| crystal | symmetry | method | remark | result |
|---|---|---|---|---|
| cubic InSnBi | P-43m, No. 215 | HISS | - | theoretical energy gap 0.00 eV |
| orthorhombic BaHgS2 | Pmc21, No. 26 | r2SCAN+rVV10 and r2SCAN | signs depend on the cell's orientation | piezoelectric constant e15 0.43 C/m²; piezoelectric constant e24 0.06 C/m²; piezoelectric constant e31 0.40 C/m²; piezoelectric constant e32 0.00 C/m²; piezoelectric constant e33 0.17 C/m² |
| Pd3Pt2Ag3 | Immm | r2SCAN meta-GGA | - | interband ε_2 at 0.5 eV 85; interband ε_2 at 0.75 eV 54; interband ε_2 at 1 eV 38; interband ε_2 at 1.25 eV 32; interband ε_2 at 1.5 eV 25; interband ε_2 at 2 eV 17 |
| Sr4PdZn | C2/c | r2SCAN meta-GGA | - | average volume per atom 37.0 Å3/atom |
| rhombohedral AgHgF3 | R3c, No. 161 | HSE06 hybrid DFT | - | theoretical energy gap 1.65 eV |
| tetragonal TaCo3In2 | P4/mmm, No. 123 | r2SCAN meta-GGA | - | d ln μ/d ln V of the magnetic moment μ 1.56; bulk modulus under hydrostatic loading 148 GPa |
| InGa4Te7 | Pmn21 | HSE06 hybrid DFT | - | maximum absolute local magnetic moment on In (atomic-sphere integration) 0.20 μ_B |
| amorphous hafnium silicon tantalum oxide (Si/(Hf+Si+Ta) = 0.36, Ta/(Hf+Si+Ta) = 0.09) | - | r2SCAN+rVV10 | a learned potential made the glass | optical dielectric constant 3.40; static relative permittivity 11.6 |